Simulation summary

| crystal | symmetry | method | result |
|---|---|---|---|
| Sc3Cu3SeS5 | P31m | r2SCAN meta-GGA | formation enthalpy -1.5 eV/atom |
| NiFe(PO4)2 | P2_1/m | r2SCAN+U | number of electrons in occupied 2p states per O atom 5.0; centre of gravity of the occupied O 2p states with respect to the top of the valence band -3.08 eV |
| Li4Ni2Fe3CrO10 | P-1 | r2SCAN+U | average volume per atom 9 Å^3/atom |
| Ca2ZnAsN | P2_1/m | r2SCAN+rVV10 | average volume per atom 19 Å^3/atom |